Computed values

Within r2SCAN, orthorhombic Sc<sub>2</sub>Cu<sub>2</sub>Ga (space group Immm, orthorhombic) is found to have a number of electrons in occupied 3d states per Sc atom of 1.8, a centre of gravity of the occupied Sc 3d states with respect to the Fermi energy of -1.85 eV, a number of electrons in occupied 3d states per Cu atom of 9.7, a centre of gravity of the occupied Cu 3d states with respect to the Fermi energy of -3.67 eV, a number of electrons in occupied 4s states per Ga atom of 1.3 and a centre of gravity of the occupied Ga 4s states with respect to the Fermi energy of -6.94 eV.

monoclinic Eu<sub>2</sub>Te<sub>4</sub>O<sub>11</sub> (space group C2/c, monoclinic) was studied in r2SCAN, where its effective density of states in the valence band at 300 K equals 8.8e+19 cm⁻³, its energy separation to the next valence band of the same spin equals 0.00 eV and its depth of the opposite-spin valence-band top below the VBM equals 0.09 eV.